With DFT (r2SCAN), we obtain for A15 Ti3Pd a volume of 16.0 Å³ per atom.
Calculations on monoclinic YFe11Si [No. 12] with DFT (r2SCAN) yield a volume of 13.1 Å³ per atom.
Calculations on trigonal Cd2Mg2SSe3 [No. 156] with r2SCAN+D3(BJ) yield a volume of 26.2 Å³ per atom.
Calculations on monoclinic B5N3As2 [No. 8] (biaxially strained by -1% in the (001) plane) with MACE-MPA-0 (machine-learned potential) (remark: doubtful: it relaxed to a cell whose proportions differ from the given one's by over 8%) yield a volume of 8.6 Å³ per atom.
With DFT (r2SCAN), we obtain for Ba2Zn3Ge5 [Ibam] a volume of 22.2 Å³ per atom.
Calculations on rhombohedral Hf2MoMn3 [No. 166] with optB86b-vdW yield a volume of 14.9 Å³ per atom.
Calculations on tetragonal Ba2Mg4In3Sn [No. 115] with DFT (r2SCAN) yield a volume of 29.8 Å³ per atom.
With DFT (r2SCAN), we obtain for tetragonal Sc3TiIn4 [No. 123] a volume of 21.5 Å³ per atom.
Calculations on LaRh3GeB [Cmcm] with DFT (r2SCAN) yield a volume of 17.1 Å³ per atom.
Calculations on triclinic C16H14N2O4Zn [No. 2] with r2SCAN+rVV10 yield a volume of 10.2 Å³ per atom.
Calculations on tetragonal FrAmSe4 [No. 125] with r2SCAN+rVV10 yield a volume of 30.6 Å³ per atom.
With DFT (r2SCAN), we obtain for MgGeP2 [I-42d] (+3% biaxial strain in the (001) plane) a volume of 22.3 Å³ per atom.
Calculations on CaZrIr4 [F-43m] with DFT (r2SCAN) yield a volume of 17.2 Å³ per atom.
With DFT (r2SCAN), we obtain for orthorhombic Hf3TiPt6 [No. 38] a volume of 17.1 Å³ per atom.
Calculations on monoclinic Rb3Tl2PuO6 [No. 12] with DFT (r2SCAN) yield a volume of 20.0 Å³ per atom.
Calculations on hexagonal CaAsPO6 [No. 188] with DFT (r2SCAN) yield a volume of 10.8 Å³ per atom.
Calculations on hexagonal CuZn2Ge [No. 194] with DFT (r2SCAN) yield a volume of 15.1 Å³ per atom.
With MACE-MPA-0 (machine-learned potential), we obtain for orthorhombic Zr2Ag3Ge [No. 25] a volume of 18.9 Å³ per atom.
With DFT (r2SCAN), we obtain for cubic Rh2ZnGa [No. 225] a volume of 13.3 Å³ per atom.
With DFT-LDA, we obtain for rhombohedral Cd3Hg2Se2Te3 [No. 160] a volume of 31.3 Å³ per atom.
With bond-order (force field), we obtain for trigonal Cd3Se2Te [No. 156] a volume of 29.6 Å³ per atom.
Calculations on tetragonal Au7Hg [No. 139] with revTPSS yield a volume of 17.4 Å³ per atom.
With r2SCAN+rVV10, we obtain for orthorhombic MoS (molybdenum monosulfide) [No. 62] a volume of 14.5 Å³ per atom.
Calculations on LiSrRuF6 [P312] with DFT (r2SCAN) yield a volume of 14.0 Å³ per atom.
Calculations on monoclinic HfTaV2C4 [No. 12] ([100] axis strained uniaxially by +1.5%) with DFT (PBEsol) yield a volume of 10.2 Å³ per atom.
Calculations on RuB3 [P-3m1] with DFT (r2SCAN) yield a volume of 8.3 Å³ per atom.
With hybrid DFT (HSE06), we obtain for orthorhombic InGa2Al2P5 [No. 21] a volume of 21.4 Å³ per atom.
Calculations on Fr4SeS5 [Cm] with DFT (r2SCAN) yield a volume of 37.4 Å³ per atom.
With TPSS, we obtain for tetragonal Pd4Mg3Al [No. 123] (P4/mmm chemical order, 33% hetero-pairs) a volume of 15.5 Å³ per atom.
With DFT (r2SCAN), we obtain for Sc3Ti5N8 [R-3m] a volume of 10.1 Å³ per atom.
Calculations on Ti3Te [Pm-3m] with DFT (PBEsol) yield a volume of 17.0 Å³ per atom.
Calculations on Sc4TcTl3 [P4/mmm] with DFT (r2SCAN) yield a volume of 21.4 Å³ per atom.